Computed values

With r2SCAN, we obtain for Mg$_{6}$Pt$_{2}$Au [Immm] a 450 nm reflectance of 76 %, a 550 nm reflectance of 72 %, a 633 nm reflectance of 74 % and a 650 nm reflectance of 74 %.

Calculations on Fr$_{2}$Ga$_{2}$As$_{2}$O$_{7}$ [Imm2] with r2SCAN yield an electron effective mass along the a axis of 0.58 mₑ, an electron effective mass m$_{e}$* along the c direction of 1.3 mₑ and an effective electron mass in the b direction of 1.6 mₑ.

With LDA, we obtain for CsRbAuBi [Ama2] an enthalpy of formation of -0.43 eV/atom.

With r2SCAN, we obtain for MgHfAs2 [R-3m] a theoretical VBM–CBM gap of 0.00 eV.

Calculations on WSb$_{3}$(PO$_{4}$)$_{6}$ [R3] with r2SCAN+U yield a hull distance of 45 meV per atom and a density of 3.86 g/cm³.

Calculations on BaInPbH [P3m1] with r2SCAN+rVV10 yield an average Ba Bader charge of 1.31 e, an average In Bader charge of 0.12 e, an average Pb Bader charge of -0.87 e and an average H Bader charge of -0.56 e.

Calculations on NiAl$_{2}$ [I4/mmm] with r2SCAN yield an electronic density of states at the Fermi level N(E$_{F}$) of 0.37 per eV per atom.

With PET-OMat-S (machine-learned potential), we obtain for Ru2NiAl [Fm-3m] an average volume per atom of 13.0 Å3/atom.

With MS-PBEl, we obtain for Ta$_{2}$Pd [I4/mcm] a near-Fermi-level density of states (DOS, window half-width ≈ 0.2 eV) of 0.907 states/eV per atom and a relative energy E$_{rel}$ (reference: P4/nmm structure) of 140.7 meV per atom.

Calculations on MgNpS$_{3}$ [P2$_{1}$/m] with HSE06 yield a theoretical minimum direct band gap of 1.22 eV.

With r2SCAN shifted to the HSE06 gap, we obtain for KCa2Ta3O10 [P4/mmm] a static index of refraction (electronic only) of 1.93, an ε$_{∞}$ of 3.72, a refractive index n (λ = 589 nm) of 1.97, a Δn(λ → ∞) of 0.054, a birefringence value (Δn) at λ = 589 nm of 0.054 and an Abbe no. of 34.

With r2SCAN, we obtain for BiTiRuO$_{6}$ [P312] a bismuth phonon band centre of 81 cm-1, a titanium phonon band centre of 267 cm-1, a ruthenium phonon band centre of 250 cm-1 and an oxygen phonon band centre of 413 cm-1.

Calculations on a random substitutional alloy of La(Rh$_{x}$Co$_{1-x}$)$_{2}$Ge$_{2}$ (x = 0.25) [I4/mmm] with r2SCAN yield an enthalpy of formation of -0.64 eV/atom.

Calculations on Pu$_{2}$Pt$_{2}$In [P4/mbm] with r2SCAN yield a bulk elastic modulus of 100 GPa.

With r2SCAN+rVV10, we obtain for AgCuIn$_{2}$Se$_{4}$ [I-4] a modulus of elasticity in shear of 17.1 GPa, a Young's modulus of 46.7 GPa, a Poisson's ratio of 0.37, a density of 5.76 g/cm³, a bulk modulus −V(∂P/∂V) of 59.4 GPa and an A^U of 0.99.

With r2SCAN, we obtain for SrAu$_{2}$In$_{2}$ [I4/mmm] (remark: metallic, and in good metals electrons carry most of the heat) a Pugh's ratio B/G of 3.44, a speed of sound (longitudinal) of 3.14 km s⁻¹, a sound velocity v$_{T}$ (shear mode) of 1.44 km s⁻¹, a Debye velocity of 1.62 km s⁻¹, a Debye temperature T$_{D}$ of 165 K and a κ$_{min}$ of 0.39 W/(m·K).